First-principles data

| crystal | symmetry | case | functional | result |
|---|---|---|---|---|
| MgMnZn6 | Amm2 | (010) surface, 12.4 Å film | r2SCAN meta-GGA | DOS near EF (about ±0.2 eV) 0.392 states/eV per atom; spin polarization near the Fermi level -29.05 %; highest spin magnetic moment among all atomic sites 3.536 Bohr magnetons |
| (110)-oriented monoclinic CuRh5 surface | C2/m, #12 | 13.6 Å film | r2SCAN meta-GGA | DOS near EF (about ±0.2 eV) 1.589 states/eV per atom |
| cubic CuGePd2 | Fm-3m, #225 | on the lattice of Pd2CuSn | LDA (VWN) | DOS near EF (about ±0.2 eV) 0.622 states/eV per atom; mean Fermi velocity ⟨vF⟩ 5.503 10⁵ m/s |
| tetragonal AlCo4Ni3 | P4/mmm, #123 | - | rev-vdW-DF2+SOC | DOS near EF (about ±0.2 eV) 1.185 states/eV per atom; highest spin magnetic moment among all atomic sites 1.525 Bohr magnetons; maximum on-site orbital magnetic moment (absolute value) 0.082 Bohr magnetons |